Simulation summary

Task: estimate the G0W0 from r2SCAN result for triclinic C17H17O2N [P-1].
Answer: calculated excess of the least direct gap over the band gap by G0W0, before the exciton 0.22 eV

Q: What does G0W0 from r2SCAN give for orthorhombic ordered Sn0.5Ge0.5S [Pmn21]?
A: The calculated excess of the least direct gap over the band gap by G0W0, before the exciton is 0.40 eV.

Q: What does G0W0 from r2SCAN give for triclinic C16H20B2N2 [P-1]?
A: The calculated excess of the least direct gap over the band gap by G0W0, before the exciton is 0.03 eV.